First-principles data

formula & symmetry & theory & result \\
\hline
Zn4IrC3 & P-1, #2 & r2SCAN & cell volume V 802.6 Å³; number of atoms in the cell 64 \\
Al4TeSeS2 & R3m, #160 & r2SCAN+rVV10+SOC & cell volume V (hexagonal axes) 596.7 Å³; number of formula units Z 3; volume per atom 24.86 Å³ \\
ordered In0.75Al0.25Te & Pmn2_1, #31 & r2SCAN+rVV10 & cell volume V 523.4 Å³; number of atoms in the cell 16 \\
V3Ti4 & R-3m, #166 & r2SCAN & cell volume V (hexagonal axes) 340.6 Å³; number of formula units Z 3 \\
Bi2SeCl2 & C2/m, #12 & r2SCAN+rVV10 & cell volume V 607.0 Å³; number of formula units Z 4 \\
Al2Pd2ZrMg & P-3m1, #164 & r2SCAN & cell volume V (6 atoms) 101.3 Å³; volume per atom 16.88 Å³ \\
Tl2H4AsPO8 & C2, #5 & PBEsol & cell volume V 429.2 Å³; number of formula units Z 2 \\
SnGeSi4 & P3m1, #156 & vdW-DF3-opt2 & cell volume V (Z = 2) 275.1 Å³ \\
NiAl7 & P-6m2 & PET-OMat-S (machine-learned potential) & cell volume V 123.7 Å³; number of formula units Z 1; volume per atom 15.46 Å³ \\
WTaN & P4/nmm, #129 & r2SCAN & cell volume V (Z = 2) 74.55 Å³ \\
Ni2MgAs2 & Fmmm, #69 & HSE12 & cell volume V 302.9 Å³; number of formula units Z 4; volume per atom 15.14 Å³ \\
CuPtCoFe5 & P4/mmm, #123 & SevenNet-0 (machine-learned potential) & cell volume V 98.84 Å³; number of formula units Z 1 \\
rock-salt RbF & - & PBE & cell volume V (Z = 4) 189.6 Å³; volume per atom 23.70 Å³ \\
In6AsSb5 & P3m1, #156 & PBEsol & cell volume V 402.6 Å³; number of formula units Z 1; volume per atom 33.55 Å³ \\
HfTaNbC3 & P3m1 & PBE & cell volume V 69.86 Å³; number of formula units Z 1 \\
CeSF & P4/nmm, #129 & MACE-MPA-0 (machine-learned potential) & cell volume V (Z = 2) 109.6 Å³ \\